First-principles data

K2NiF4-type Rb₂ZnF₄ (I4/mmm) | r²SCAN | unit-cell volume 233.8 Å³ | number of atoms in the cell 14
K2TiSeS2 (C2/c) | r2SCAN+rVV10 | unit-cell volume 670.8 Å³ | number of atoms in the cell 24
cubic BaSrPdTiO₆ (F-43m) | r²SCAN | cell volume V 496.4 Å³ | number of formula units Z 4 | volume per atom 12.41 Å³
fcc Au | r2SCAN+SOC | unit-cell volume 69.47 Å³ | number of atoms in the cell 4
cubic Mn₃CoSi (P2₁3) | PET-OMat-S (machine-learned potential) | cell volume 231.1 Å³ | number of atoms in the cell 20
α-Sr3P2O8 (R-3m) | r²SCAN | volume of the unit cell (hexagonal axes, Z = 3) 499.3 Å³
rhombohedral KIBr₂ (R-3m) | r²SCAN | cell volume V (hexagonal axes) 442.1 Å³ | number of atoms in the cell 12
PbAsO3 (Fm-3m) | PBEsol | volume of the conventional unit cell 495.0 Å³ | number of formula units Z 8
Ba3CeTh2N6 (C2/m) | r²SCAN | unit cell volume 468.5 Å³ | number of formula units Z 2 | volume per atom 19.52 Å³
orthorhombic WMoSe₄ (Amm2) | rev-vdW-DF2 | unit cell volume 987.7 Å³ | number of formula units Z 8 | volume per atom 20.58 Å³
tetragonal Cs₂YbCl₄ (I4/mmm) | r²SCAN | unit cell volume (Z = 2) 501.0 Å³ | volume per atom 35.78 Å³
MoGeSi (I4mm) | PBE | cell volume (6 atoms) 86.83 Å³ | volume per atom 14.47 Å³
1T-LiTiS2 (P-3m1) | LDA+U | volume of the unit cell (4 atoms) 60.80 Å³
cubic FeNbF₆ (Fm-3m) | PET-OMat-S (machine-learned potential) | cell volume 546.9 Å³ | number of atoms in the cell 32
monoclinic Ag₂CdThTe₄ (P2/m) | r²SCAN | unit-cell volume 236.6 Å³ | number of formula units Z 1
trigonal NaLiZnTe₂ (P3m1) | HSE06 | unit cell volume 132.6 Å³ | number of formula units Z 1
Fe4B3 (C2/c) | PBEsol | unit-cell volume 230.9 Å³ | number of formula units Z 4
tetragonal MoAl₂ (I4/mmm) | r²SCAN | unit cell volume 90.99 Å³ | number of atoms in the cell 6 | volume per atom 15.17 Å³
orthorhombic InAl₂P₃ (Imm2) | PBEsol | cell volume (Z = 2) 263.3 Å³
cubic Sr₃Lu₂Si₃O₁₂ (Ia-3d) | HSE06 | volume of the unit cell 2082 Å³ | number of formula units Z 8
SrAgSF (P4/nmm) | r2SCANh | cell volume V 150.6 Å³ | number of formula units Z 2 | volume per atom 18.83 Å³
tetragonal Au₆Ag (P4/mmm) | PBEsol | conventional cell volume 127.8 Å³ | number of atoms in the cell 7 | volume per atom 18.25 Å³
tetragonal VRuPt₂ (P4/mmm) | PBEsol | unit cell volume (Z = 1) 55.71 Å³ | volume per atom 13.93 Å³
Sc2PdAg (Fm-3m) | r²SCAN | cell volume V 301.4 Å³ | number of formula units Z 4
tetragonal Pb₄CdTe₅ (I4/m) | r²SCAN | volume of the conventional unit cell (Z = 2) 670.8 Å³
rhombohedral In₄Al₃GaSe₁₂ (R3) | PBE | volume of the conventional unit cell (hexagonal axes) 1432 Å³ | number of atoms in the cell 60 | volume per atom 23.87 Å³
SrZrSb (I4/mmm) | HSE06 | unit cell volume (Z = 4) 356.3 Å³
tetragonal ordered Ge₀.₂Si₀.₈C (I-4m2) | PET-MAD-S 1.6+D3(BJ) (machine-learned potential) | cell volume (20 atoms) 210.9 Å³
rhombohedral Sn₃Ge₇ (R3m) | PBE | conventional cell volume (hexagonal axes) 828.9 Å³ | number of formula units Z 3
rhombohedral WSTe (R3m) | LDA | cell volume V (hexagonal axes) 369.5 Å³ | number of formula units Z 6
orthorhombic Sn₂MgO₃ (Cmm2) | r²SCAN | cell volume V (Z = 4) 427.5 Å³
rhombohedral MgLa₂MoO₆ (R-3) | SevenNet-l3i5 (machine-learned potential) | unit-cell volume (hexagonal axes, Z = 3) 390.6 Å³ | volume per atom 13.02 Å³